First-principles data

r2SCANh gives Li$_{11}$AuZr$_4$Nb$_4$Te$_8$O$_{48}$ (P1) a unit cell volume of 844.4 Å³ and a number of formula units Z of 1.
GGA-PBEsol predicts that TlAgSe$_2$ (P$\bar{3}$1m) has a unit cell volume of 655.7 Å³, a number of atoms in the cell of 24 and a volume per atom of 27.32 Å³.
r2SCAN meta-GGA predicts that Sr$_2$Zn$_3$Al$_5$ (P$\bar{4}$m2) has a unit cell volume of 210.2 Å³, a number of atoms in the cell of 10 and a volume per atom of 21.02 Å³.
r2SCAN+U predicts that La$_2$Cu$_2$O$_5$ (Pmmn) has a unit cell volume of 292.0 Å³ and a number of formula units Z of 2.
AM05 gives Ce2TeH4 (R-3m) a unit cell volume (hexagonal axes, 21 atoms) of 309.1 Å³.
r2SCAN meta-GGA gives Si$_{11}$As$_4$ (P$\bar{3}$m1) a unit cell volume of 666.6 Å³ and a number of formula units Z of 2.
r2SCAN+U predicts that CaFe$_2$(HPO$_4$)(PO$_4$)$_2$ (P2$_1$/c) has a unit cell volume of 826.1 Å³ and a number of atoms in the cell of 76.
LAK gives LaFe$_2$Si$_2$ (I4/mmm) a unit cell volume of 166.9 Å³, a number of formula units Z of 2 and a volume per atom of 16.69 Å³.
PBEsol+D3(BJ) predicts that Ba$_2$CaSeO$_6$ (Fm$\bar{3}$m) has a unit cell volume of 534.9 Å³ and a number of atoms in the cell of 40.
r2SCAN+SOC gives VRh (Cmmm) a unit cell volume of 107.1 Å³, a number of atoms in the cell of 8 and a volume per atom of 13.38 Å³.
HISS predicts that Hf$_2$Se (P6$_3$/mmc) has a unit cell volume (6 atoms) of 124.5 Å³ and a volume per atom of 20.74 Å³.
r2SCAN meta-GGA gives V$_4$W (R$\bar{3}$m) a unit cell volume (hexagonal axes) of 206.7 Å³ and a number of formula units Z of 3.
r2SCAN+rVV10 gives LiNiBeSi (F$\bar{4}$3m) a unit cell volume (Z = 4) of 160.6 Å³.
BLYP gives tetragonal CsAuI$_3$ perovskite a unit cell volume (Z = 4) of 1039 Å³ and a volume per atom of 51.97 Å³.
r2SCAN meta-GGA predicts that SrAgBi (P6$_3$/mmc) has a unit cell volume of 181.3 Å³ and a number of atoms in the cell of 6.
HSE06 hybrid DFT gives Ga3Al2NP4 (Cm) a unit cell volume (Z = 2) of 364.4 Å³ and a volume per atom of 18.22 Å³.
r2SCAN meta-GGA predicts that ZrAgH (P4/nmm) has a unit cell volume (Z = 2) of 84.30 Å³ and a volume per atom of 14.05 Å³.
r2SCAN+rVV10 gives GdHoH$_2$I$_4$ (P$\bar{6}$m2) a unit cell volume of 212.3 Å³, a number of formula units Z of 1 and a volume per atom of 26.54 Å³.
r2SCAN meta-GGA gives LaMgAg$_2$ (R$\bar{3}$m) a unit cell volume (hexagonal axes, 12 atoms) of 288.2 Å³ and a volume per atom of 24.02 Å³.
GGA-PBE predicts that CdSbS$_2$Br (C2/m) has a unit cell volume (Z = 4) of 516.3 Å³.
PET-OMat-S (machine-learned potential) predicts that CdHg$_2$ZnS$_4$ (Cm) has a unit cell volume of 398.7 Å³, a number of formula units Z of 2 and a volume per atom of 24.92 Å³.
PBE+U predicts that Sr4Co6MoO16 (Fmm2) has a unit cell volume (108 atoms) of 1868 Å³.
MACE-MPA-0 (machine-learned potential) predicts that La$_2$Cu$_2$Mg (P4/mbm) has a unit cell volume of 245.6 Å³, a number of atoms in the cell of 10 and a volume per atom of 24.56 Å³.
EAM (force field) gives TiWAl$_6$ (Cmmm) (remark: doubtful: it relaxed to a cell whose proportions differ from the given one's by over 8%) a unit cell volume (16 atoms) of 268.1 Å³.